First-principles data

r2SCAN+rVV10 predicts that monoclinic Cu2MnTe3 in P21/m has an electrons per atom (filled shells, Cu 3d) of 9.7, a band centre from the Fermi level (filled shells, Cu 3d) of -3.01 eV, an electrons per atom (filled shells, Mn 3d) of 5.5, a band centre from the Fermi level (filled shells, Mn 3d) of -3.18 eV, an electrons per atom (filled shells, Te 5s) of 1.9 and a band centre from the Fermi level (filled shells, Te 5s) of -11.35 eV.
r²SCAN gives orthorhombic Y3Au4Si4 in Immm an electrons per atom (filled shells, Y 4d) of 2.1, a band centre from the Fermi level (filled shells, Y 4d) of -2.60 eV, an electrons per atom (filled shells, Au 5d) of 9.5, a band centre from the Fermi level (filled shells, Au 5d) of -5.71 eV, an electrons per atom (filled shells, Si 3p) of 3.2 and a band centre from the Fermi level (filled shells, Si 3p) of -3.54 eV.
r²SCAN predicts that tetragonal Rh5ZnGa4 in P4/mmm has an electrons per atom (filled shells, Ga 4p) of 2.1 and a band centre from the Fermi level (filled shells, Ga 4p) of -4.76 eV.
r2SCAN+rVV10 predicts that monoclinic RbKAs2S4 in C2 has an electrons per atom (filled shells, As 4p) of 2.7, an electrons per atom (filled shells, S 3p) of 4.7 and a band centre from the valence band top (filled shells, S 3p) of -2.06 eV.
r²SCAN gives triclinic Ag6AuF12 in P-1 an electrons per atom (filled shells, Ag 4d) of 9.6, a band centre from the valence band top (filled shells, Ag 4d) of -1.71 eV, an electrons per atom (filled shells, Au 5d) of 8.7, a band centre from the valence band top (filled shells, Au 5d) of -3.75 eV, an electrons per atom (filled shells, F 2p) of 5.6 and a band centre from the valence band top (filled shells, F 2p) of -4.00 eV.
r²SCAN gives hexagonal Hf4AuGeN2 in P-6m2 an electrons per atom (filled shells, Hf 5d) of 2.8, a band centre from the Fermi level (filled shells, Hf 5d) of -3.39 eV, an electrons per atom (filled shells, Au 5d) of 9.5, a band centre from the Fermi level (filled shells, Au 5d) of -4.96 eV, an electrons per atom (filled shells, Ge 4s) of 1.4 and a band centre from the Fermi level (filled shells, Ge 4s) of -9.27 eV.
r2SCAN+rVV10 gives orthorhombic C5H11NO in Fdd2 an electrons per atom (filled shells, C 2p) of 2.9, a band centre from the valence band top (filled shells, C 2p) of -4.93 eV, an electrons per atom (filled shells, H 1s) of 0.7, a band centre from the valence band top (filled shells, H 1s) of -5.24 eV, an electrons per atom (filled shells, O 2p) of 4.8 and a band centre from the valence band top (filled shells, O 2p) of -3.48 eV.
r²SCAN gives rhombohedral La6CoRh2Pd in R3 an electrons per atom (filled shells, Rh 4d) of 8.3, a band centre from the Fermi level (filled shells, Rh 4d) of -2.74 eV, an electrons per atom (filled shells, Pd 4d) of 9.2 and a band centre from the Fermi level (filled shells, Pd 4d) of -3.69 eV.
r²SCAN predicts that orthorhombic BaSrSi4 in Pnma has an electrons per atom (filled shells, Ba 5p) of 6.0, a band centre from the valence band top (filled shells, Ba 5p) of -13.12 eV, an electrons per atom (filled shells, Si 3p) of 3.1 and a band centre from the valence band top (filled shells, Si 3p) of -2.21 eV.
r2SCAN+rVV10 predicts that cubic Rb4Pa3US12 in Im-3m has an electrons per atom (filled shells, U 5f) of 2.9, a band centre from the valence band top (filled shells, U 5f) of -1.04 eV, an electrons per atom (filled shells, S 3p) of 4.5 and a band centre from the valence band top (filled shells, S 3p) of -1.99 eV.
r2SCAN+rVV10 predicts that triclinic C6H10N4O8S2Zn in P-1 has an electrons per atom (filled shells, N 2p) of 3.4, a band centre from the valence band top (filled shells, N 2p) of -4.77 eV, an electrons per atom (filled shells, H 1s) of 0.5, a band centre from the valence band top (filled shells, H 1s) of -6.85 eV, an electrons per atom (filled shells, S 3p) of 1.5 and a band centre from the valence band top (filled shells, S 3p) of -6.86 eV.
r2SCAN+rVV10 predicts that triclinic C10H13BrO4S in P-1 has an electrons per atom (filled shells, C 2p) of 2.8, a band centre from the valence band top (filled shells, C 2p) of -4.63 eV, an electrons per atom (filled shells, H 1s) of 0.7, a band centre from the valence band top (filled shells, H 1s) of -4.83 eV, an electrons per atom (filled shells, O 2p) of 4.6 and a band centre from the valence band top (filled shells, O 2p) of -3.37 eV.
r²SCAN predicts that monoclinic La6Rh3P in P21/m has an electrons per atom (filled shells, La 5d) of 2.0, a band centre from the Fermi level (filled shells, La 5d) of -2.08 eV, an electrons per atom (filled shells, La 4f) of 0.2, a band centre from the Fermi level (filled shells, La 4f) of -2.14 eV, an electrons per atom (filled shells, Rh 4d) of 8.3 and a band centre from the Fermi level (filled shells, Rh 4d) of -2.70 eV.
r²SCAN gives orthorhombic Nb6Mo5Ir in Immm an electrons per atom (filled shells, Nb 4d) of 4.1, a band centre from the Fermi level (filled shells, Nb 4d) of -2.41 eV, an electrons per atom (filled shells, Mo 4d) of 5.3, a band centre from the Fermi level (filled shells, Mo 4d) of -2.15 eV, an electrons per atom (filled shells, Ir 5d) of 7.8 and a band centre from the Fermi level (filled shells, Ir 5d) of -3.68 eV.
r²SCAN predicts that hexagonal Sm3NiAlS7 in P63 has an electrons per atom (filled shells, Sm 5d) of 1.8, an electrons per atom (filled shells, Ni 3d) of 8.5, a band centre from the valence band top (filled shells, Ni 3d) of -2.20 eV, an electrons per atom (filled shells, Al 3p) of 1.6, an electrons per atom (filled shells, S 3p) of 4.8 and a band centre from the valence band top (filled shells, S 3p) of -2.39 eV.
r²SCAN gives orthorhombic Sc2InO in Cmcm an electrons per atom (filled shells, Sc 3d) of 1.7, a band centre from the Fermi level (filled shells, Sc 3d) of -2.52 eV, an electrons per atom (filled shells, In 5s) of 1.2, a band centre from the Fermi level (filled shells, In 5s) of -5.72 eV, an electrons per atom (filled shells, In 5p) of 2.5 and a band centre from the Fermi level (filled shells, In 5p) of -1.99 eV.
r²SCAN predicts that orthorhombic La2SnO5 in Pbam has an electrons per atom (filled shells, Sn 5p) of 0.9, a band centre from the valence band top (filled shells, Sn 5p) of -3.65 eV, an electrons per atom (filled shells, O 2p) of 4.9 and a band centre from the valence band top (filled shells, O 2p) of -2.00 eV.
r²SCAN gives monoclinic Yb2RhRuO6 in C2/m an electrons per atom (filled shells, Yb 5d) of 1.0, a band centre from the Fermi level (filled shells, Yb 5d) of -5.25 eV, an electrons per atom (filled shells, Yb 4f) of 13.3, a band centre from the Fermi level (filled shells, Yb 4f) of -1.40 eV, an electrons per atom (filled shells, Rh 4d) of 7.3 and a band centre from the Fermi level (filled shells, Rh 4d) of -3.19 eV.
r²SCAN gives NbFe in R-3m an electrons per atom (filled shells, Nb 4d) of 4.3, a band centre from the Fermi level (filled shells, Nb 4d) of -2.13 eV, an electrons per atom (filled shells, Fe 3d) of 6.7 and a band centre from the Fermi level (filled shells, Fe 3d) of -2.59 eV.
r²SCAN gives monoclinic Sc2FeSnSi in C2/m an electrons per atom (filled shells, Sn 5p) of 3.3, a band centre from the Fermi level (filled shells, Sn 5p) of -2.65 eV, an electrons per atom (filled shells, Si 3p) of 3.2 and a band centre from the Fermi level (filled shells, Si 3p) of -3.35 eV.
r²SCAN predicts that tetragonal SrMg8Pd4 in I4/mmm has an electrons per atom (filled shells, Pd 4d) of 9.6 and a band centre from the Fermi level (filled shells, Pd 4d) of -3.10 eV.
r2SCAN+U predicts that TlIn2NpI6 in R3 has an electrons per atom (filled shells, Np 6d) of 1.8, an electrons per atom (filled shells, Np 5f) of 4.2, a band centre from the valence band top (filled shells, Np 5f) of -0.91 eV, an electrons per atom (filled shells, I 5p) of 5.3 and a band centre from the valence band top (filled shells, I 5p) of -2.05 eV.
r²SCAN predicts that tetragonal Ni4Pt5Zn in P4/mmm has an electrons per atom (filled shells, Ni 3d) of 8.7, a band centre from the Fermi level (filled shells, Ni 3d) of -2.06 eV, an electrons per atom (filled shells, Pt 5d) of 9.1, a band centre from the Fermi level (filled shells, Pt 5d) of -3.62 eV, an electrons per atom (filled shells, Zn 3d) of 10 and a band centre from the Fermi level (filled shells, Zn 3d) of -7.44 eV.
r²SCAN predicts that rhombohedral AgInSn2 in R3m has an electrons per atom (filled shells, Sn 5s) of 1.6, a band centre from the Fermi level (filled shells, Sn 5s) of -6.88 eV, an electrons per atom (filled shells, Sn 5p) of 2.6 and a band centre from the Fermi level (filled shells, Sn 5p) of -2.92 eV.